Simulation summary

Q: What does r2SCAN give for CaZnSn (P63mc)?
A: The unit cell volume is 141.6 Å³, the number of formula units Z is 2 and the volume per atom is 23.60 Å³.

Task: estimate the HISS+SOC result for TiMo3Si2C6 (P3m1).
Answer: unit cell volume 140.4 Å³ and number of formula units Z 1

Task: estimate the HSE06 result for SrSc2O4 (Ama2).
Answer: unit cell volume (28 atoms) 486.4 Å³

Q: What does PET-OMAD-S (machine-learned potential) give for Cu4Cd3PbBi4 (P-43m)?
A: The unit cell volume is 273.4 Å³ and the number of formula units Z is 1.

Q: What does LDA give for HgBe3S3Se (R3m)?
A: The unit cell volume (hexagonal axes) is 405.5 Å³, the number of formula units Z is 3 and the volume per atom is 16.89 Å³.

Task: estimate the r2SCAN result for ZrNb7 (R-3m).
Answer: unit cell volume (hexagonal axes, Z = 6) 890.4 Å³

Task: estimate the r2SCAN result for OsBeB3 (R3m).
Answer: unit cell volume (hexagonal axes, 15 atoms) 127.1 Å³

Q: What does PBEsol give for Ca4Pd3Zn (Pmm2)?
A: The unit cell volume (Z = 1) is 186.8 Å³.

Task: estimate the SevenNet-l3i5 (machine-learned potential) result for LuIn2AlO6 (R3).
Answer: unit cell volume (hexagonal axes) 360.6 Å³ and number of formula units Z 3

Task: estimate the r2SCAN+rVV10 result for Ca2AlSiI (R3m).
Answer: unit cell volume (hexagonal axes) 399.9 Å³ and number of atoms in the cell 15

Q: What does PBEsol give for In5N2P2As (Imm2)?
A: The unit cell volume (Z = 2) is 426.2 Å³.

Q: What does r2SCAN+D3(BJ) give for pyrite-type MgSe2 (Pa-3)?
A: The unit cell volume is 264.4 Å³ and the number of atoms in the cell is 12.

Task: estimate the r2SCAN+U+rVV10 result for CdTi2Cl6 (C2).
Answer: unit cell volume (Z = 2) 428.4 Å³ and volume per atom 23.80 Å³

Q: What does r2SCAN give for K2O (P4/nmm)?
A: The unit cell volume (Z = 2) is 124.7 Å³.

Q: What does PET-MAD-S 1.6+D3(BJ) (machine-learned potential) give for tetragonal BiOBr (P4/nmm)?
A: The unit cell volume is 124.7 Å³ and the number of formula units Z is 2.

Task: estimate the PBEsol result for Ba3CaTe2Se2 (Imm2).
Answer: unit cell volume 1152 Å³ and number of formula units Z 4

Q: What does MEAM (force field) give for NiFe2Co (P-6m2)?
A: The unit cell volume is 45.74 Å³ and the number of formula units Z is 1.

Q: What does r2SCAN give for NiSn2Te2F2 (P-4m2)?
A: The unit cell volume is 148.1 Å³ and the number of formula units Z is 1.

Task: estimate the PBE result for half-Heusler TaFeSb (F-43m).
Answer: unit cell volume (12 atoms) 211.0 Å³

Q: What does r2SCAN give for GaAl3Sb4 (P-43m)?
A: The unit cell volume is 235.3 Å³ and the number of formula units Z is 1.

Q: What does PBE give for hexagonal-diamond Ge (P63/mmc)?
A: The unit cell volume (4 atoms) is 95.25 Å³.

Task: estimate the vdW-DF-cx result for layered perovskite Sr2RuO4 (I4/mmm).
Answer: unit cell volume (Z = 2) 187.9 Å³

Q: What does r2SCAN give for AgInSe2O8 (C2/m)?
A: The unit cell volume is 350.4 Å³ and the number of formula units Z is 2.

Q: What does r2SCAN give for BaCuAl (Pnma)?
A: The unit cell volume is 330.8 Å³ and the number of atoms in the cell is 12.